First-principles data

compound; space group; system; theory; remark; result; expt.
trigonal In₂O₉Sc₄; P3̄c1; native O interstitial; r2SCAN with HSE06 band edges; -; "charge-state transition level (2+/+) under the CBM 5.07 eV; charge-state transition level (+/0) referenced to the VBM 0.88 eV; charge-state transition level (+/0) under the CBM 4.55 eV; charge-state transition level (0/2−) referenced to the VBM 2.82 eV; charge-state transition level (0/2−) under the CBM 2.61 eV"; -
monoclinic CaGe₂MgO₆; C2/c; Li dopant on a Mg site; r2SCAN with HSE06 band edges; -; "charge-state transition level (3+/2+) under the CBM 4.95 eV; charge-state transition level (0/−) referenced to the VBM 1.52 eV; charge-state transition level (0/−) under the CBM 3.65 eV"; -
cubic Ba₄O₁₉Sb₆; I23; H in an interstitial position; r2SCAN with HSE06 band edges; -; charge-state transition level (+/0) under the CBM 0.05 eV; -
monoclinic Ag₄CdS₇Si₂; Cc; Si monovacancy, Wyck. 4a, frac. coords. 0.14 0.19 0.72; DFT-HSE06; -; "charge-state transition level (2+/+) under the CBM 2.33 eV; charge-state transition level (+/0) referenced to the VBM 0.31 eV; charge-state transition level (+/0) under the CBM 2.07 eV; charge-state transition level (0/2−) referenced to the VBM 1.28 eV; charge-state transition level (0/2−) under the CBM 1.10 eV"; -
tetragonal BaN₂Zr; P4/nmm; native N interstitial; r2SCAN with HSE06 band edges; further charges may be stable; "charge-state transition level (2+/+) under the CBM 1.91 eV; charge-state transition level (+/0) referenced to the VBM 1.14 eV; charge-state transition level (+/0) under the CBM 0.93 eV; charge-state transition level (0/−) referenced to the VBM 1.29 eV; charge-state transition level (0/−) under the CBM 0.78 eV"; -
tetragonal KLaNaNbO₅; P4/nmm; Ti dopant on a Nb site; r2SCAN with HSE06 band edges; further charges may be stable; "charge-state transition level (+/0) under the CBM 4.20 eV; charge-state transition level (0/−) referenced to the VBM 1.29 eV; charge-state transition level (0/−) under the CBM 3.78 eV"; -
tetragonal Mg₃O₄Zn; P4/mmm; Cl dopant on an O site, Wyckoff 1d, x = 0.5, y = 0.5, z = 0.5; r2SCAN with HSE06 band edges; -; charge-state transition level (+/0) under the CBM 0.03 eV; -
polar orthorhombic zirconia; -; Si dopant on a Zr site; r2SCAN with HSE06 band edges; further charges may be stable; "charge-state transition level (0/−) under the CBM 0.71 eV; charge-state transition level (−/2−) referenced to the VBM 4.93 eV; charge-state transition level (−/2−) under the CBM 0.56 eV"; -
wurtzite ZnO; P63mc; interstitial Na; DFT-HSE06; -; charge-state transition level (+/0) under the CBM 0.03 eV; -
rutile tin dioxide; -; Cl dopant on an O site; r2SCAN with HSE06 band edges; further charges may be stable; charge-state transition level (+/0) under the CBM 0.02 eV; SnO2 (rutile, P42/mnm): defect level below the conduction band 0.12 eV (for Cl, donor)
monoclinic antimony phosphate (SbPO₄); P2₁/m; N dopant on an O site, 2e site (0.83, 0.25, 0.33); r2SCAN+rVV10 with HSE06 band edges; -; "charge-state transition level (+/0) under the CBM 5.46 eV; charge-state transition level (0/−) referenced to the VBM 1.48 eV; charge-state transition level (0/−) under the CBM 3.98 eV"; -
LaY7O12; C2/c; interstitial La; r2SCAN with HSE06 band edges; -; "charge-state transition level (3+/2+) under the CBM 1.18 eV; charge-state transition level (2+/+) referenced to the VBM 4.44 eV; charge-state transition level (2+/+) under the CBM 1.12 eV; charge-state transition level (+/0) referenced to the VBM 4.88 eV; charge-state transition level (+/0) under the CBM 0.69 eV"; -